Simulation summary

Si3Se4 [C2/m] | r2SCAN | unit cell volume: 295.8 Å³ | number of atoms in the cell: 14
Ni2GaAl [Fm-3m] | r2SCAN | cell volume V: 188.8 Å³ | number of formula units Z: 4
ordered Ba0.5Ca0.5Zn [R3m] | HISS | unit-cell volume (hexagonal axes): 421.1 Å³ | number of atoms in the cell: 12
ordered Cd0.5Zn0.5GeAs2 [I-4] | r2SCAN+rVV10 | unit cell volume: 377.3 Å³ | number of atoms in the cell: 16
BeCd6Te7 [R3] | PBEsol | unit cell volume (hexagonal axes, Z = 3): 1335 Å³ | volume per atom: 31.80 Å³
Sc4HfCu [P4/mmm] | WC | conventional cell volume (6 atoms): 126.0 Å³
Ti2SiGeO8 [Immm] | PBEsol | volume of the unit cell: 228.0 Å³ | number of formula units Z: 2
Ti7Fe4Co2 [C2/m] | r2SCAN (remark: doubtful) | cell volume (26 atoms): 364.1 Å³
ordered CdS0.5Te0.5 [Pmn21] | WC | unit-cell volume (8 atoms): 231.2 Å³ | volume per atom: 28.90 Å³
K2WCl6 [Fm-3m] | PBE | volume of the conventional unit cell (36 atoms): 1002 Å³ | volume per atom: 27.84 Å³
LiBa2CuP2 [Pnma] | r2SCAN | volume of the conventional unit cell (Z = 4): 587.3 Å³ | volume per atom: 24.47 Å³
AuCuSnBi [P3m1] | PET-MAD-S 1.6 (machine-learned potential) | cell volume V (4 atoms): 88.35 Å³